First-principles data

Crystal, Symmetry, Theory, Result
CuGaCl₄, "P-42c, #112", DFT-HSE06, optical dielectric constant 2.97; refractive index n 1.72; optical anisotropy Δn 0.050; sub-gap reflectivity R 0.071; electronic polarisability 14.2 Å³ per formula unit
CaInBr₃, "Cmcm, #63", r2SCAN and r2SCAN+rVV10, optical dielectric constant 4.05; phonon contribution to the static permittivity 14.0; refractive index n 2.01; optical anisotropy Δn 0.017; sub-gap reflectivity R 0.113; electronic polarisability 19.1 Å³ per formula unit